| formula | symmetry | case | theory | remark | result |
|---|---|---|---|---|---|
| CrNiZnO4 | Imma, no. 74 | - | r2SCAN+U | - | density 5.62 g/cm³ |
| AlW2 | P6_3/mmc, no. 194 | - | vdW-DF-cx | - | density of states within about 0.2 eV of the Fermi level 0.697 states/eV per atom |
| CuCa2TeO6 | P2_1/c, no. 14 | - | r2SCAN shifted to the HSE06 gap | - | onset of direct absorption at 1 per μm 3.29 eV; calculated onset above band gap 0.14 eV; onset of direct absorption at 10 per μm 4.61 eV; direct absorption at 589 nm 0.00 per μm; efficiency of an ideal solar cell 0.5 μm thick by direct absorption 2.3 % |
| zinc-blende GeSi | F-43m | Ge vacancy | r2SCAN with HSE06 band edges | - | transition level above valence band (-1/-2) 0.59 eV; transition level below conduction band (-1/-2) 0.51 eV |
| BiCa2Rb3O6 | C2/m, no. 12 | - | r2SCAN + SOC | - | valence spin splitting 0.00 meV; valence spin splitting coefficient α 0.00 eV Å; conduction spin splitting 0.00 meV; conduction spin splitting coefficient α 0.00 eV Å |
| Mo6AgSe6 | C2/m, no. 12 | - | r2SCAN+rVV10 | - | mean Bader charge (Ag) 0.37 e; mean Bader charge (Mo) 0.67 e; mean Bader charge (Se) -0.73 e |
| Rh2CoSe6 | C2/m, no. 12 | - | DFT-r2SCAN | - | nearest neighbours (Co–Se) 2.37 Å; nearest neighbours (Rh–Se) 2.45 Å |
| GaAu2Mg3Y3 | P-62m, no. 189 | - | DFT-r2SCAN | - | resistivity times mean free path along worst axis 28.4 ×10⁻¹⁶ Ω m² |
| NbSi2(0001) contact on KNdS2(0001) | - | - | r2SCAN+rVV10 with HSE06 band edges | this method failed a lab check: a barrier's change between two metals on one substrate; 4f levels left out | electron barrier 2.77 eV; hole barrier 0.30 eV |
| AlGaZnO4 | Imma, no. 74 | Ga_Zn center | r2SCAN with HSE06 band edges | - | transition level above valence band (+1/0) 5.05 eV; transition level below conduction band (+1/0) 0.05 eV |
| Cd2MgO3 | Cc, no. 9 | - | DFT-HSE06 | - | calculated least direct gap 2.01 eV; calculated band gap with spin-orbit coupling 2.00 eV |
| NbLaBaO5 | P4/nmm, no. 129 | - | DFT-r2SCAN | - | energy of formation -3.23 eV per atom |
| VCa2O3 | P-3m1, no. 164 | - | r2SCAN+U | - | shear modulus 93 GPa; Young's modulus 227 GPa |
| CsCuPaSe3 | Cmcm | - | r2SCAN+rVV10 | - | energy of formation -1.39 eV per atom |
| SnRbTe2F | P2_1/m, no. 11 | - | DFT-r2SCAN | - | calculated band gap 0.00 eV |
| Hf3Si2(100) on La2Zr2O7(110) | - | - | r2SCAN+rVV10 | - | shortest distance across 1.95 Å; interface dipole 0.74 eV |
| Ru3ZrC | Pm-3m, no. 221 | - | DFT-PBEsol | - | density of states within about 0.2 eV of the Fermi level 0.293 states/eV per atom; Drude plasma energy (mean over directions) 4.285 eV; resistivity times mean free path, ρλ (mean over directions) 15.68 10⁻¹⁶ Ω m² |
| SrBa2SeO6 | Fm-3m, no. 225 | Sr_i center | r2SCAN with HSE06 band edges | further charges may be stable | transition level above valence band (+2/0) 2.62 eV; transition level below conduction band (+2/0) 1.94 eV |
| DyZn5 | P6/mmm | (10-11) surface, ending in half a plane of Zn over Zn and DyZn2 | DFT-r2SCAN | - | outer atoms move out from slab middle (Zn) -0.14 Å |
| Ga2In4Ca | Cmmm, no. 65 | - | DFT-r2SCAN | - | quadrupole coupling size (Ga) 8.91 MHz; highest NQR line (Ga) 4.46 MHz |
| Zn4Cu2Sr9O14 | C2/m, no. 12 | N_O center, 4i position, fractional coordinates 0.08, 0, 0.59 | r2SCAN with HSE06 band edges | - | unpaired electrons (charge +2) 1; unpaired electrons (charge +1) 0.00; unpaired electrons (charge 0) 1; unpaired electrons (charge -1) 0.00 |
| YMgPt4Si2 | Amm2 | - | DFT-r2SCAN | - | plasma frequency 4.09 eV; rms Fermi velocity 5.94 ×10⁵ m/s; resistivity times mean free path 18.4 ×10⁻¹⁶ Ω m²; lowest plasma frequency 3.48 eV; highest plasma frequency 5.09 eV; resistivity times mean free path along best axis 12.3 ×10⁻¹⁶ Ω m² |
| Be5Rh3 | Cmmm, no. 65 | - | DFT-r2SCAN | - | permittivity at 633 nm (ε1) -0.75; permittivity at 633 nm (ε2) 22 |
| WPt3 | P63/mmc | - | DFT-r2SCAN | - | lowest optical phonon at the zone centre (negative if imaginary) 70.13 cm⁻¹ |
| CoY2Ca | P4/mmm, no. 123 | - | DFT-r2SCAN | - | plasma frequency 2.19 eV; rms Fermi velocity 3.26 ×10⁵ m/s; resistivity times mean free path 37.5 ×10⁻¹⁶ Ω m²; lowest plasma frequency 0.52 eV; highest plasma frequency 2.66 eV; resistivity times mean free path along best axis 25.8 ×10⁻¹⁶ Ω m² |
| Y3TaO7 | Cmcm | O vacancy, site 16h at 0.2 0.38 0.53 | r2SCAN with HSE06 band edges | The perfect crystal gains by a distortion that a defect or a carrier set off in another calculation, so it is probably unstable at 0 K, and these numbers are for the undistorted form | emission width at 300 K (hole capture at charge 0) 0.67 eV |
| Nb6ZnTe8 | P-3, no. 147 | - | DFT-r2SCAN | - | nearest neighbours (Nb–Te) 2.79 Å; nearest neighbours (Zn–Te) 3.45 Å |
| Co2CaBP | I4mm, no. 107 | - | DFT-r2SCAN | - | states at the Fermi level per eV per atom of its element (Ca 3d) 0.17; states at the Fermi level per eV per atom of its element (Co 3d) 0.43; states at the Fermi level per eV per atom of its element (B 2p) 0.077; states at the Fermi level per eV per atom of its element (P 3p) 0.26 |
| Au5Sc | F-43m, no. 216 | - | DFT-r2SCAN | - | lowest optical phonon at the zone centre (negative if imaginary) -40.63 cm⁻¹ |
| Ca3Cu4Sn4 | Immm | - | DFT-r2SCAN | - | plasma frequency 3.80 eV; rms Fermi velocity 5.00 ×10⁵ m/s; resistivity times mean free path 18.4 ×10⁻¹⁶ Ω m²; lowest plasma frequency 3.49 eV; highest plasma frequency 4.17 eV; resistivity times mean free path along best axis 15.4 ×10⁻¹⁶ Ω m² |
| Cs2H6TeO6Cl2 | P2_1/c, no. 14 | - | r2SCAN shifted to the HSE06 gap | - | onset of direct absorption at 1 per μm 5.26 eV; calculated onset above band gap 0.05 eV; onset of direct absorption at 10 per μm 5.70 eV; direct absorption at 589 nm 0.00 per μm; efficiency of an ideal solar cell 0.5 μm thick by direct absorption 0.0 % |
| Co6Hf2B | P4/mmm, no. 123 | Hf_Co^{×} center (13-fold site), 36-atom cell, μ_i = μ_i(pure element) | MACE-MPA-0 (machine-learned potential) | - | defect formation energy 0.42 eV |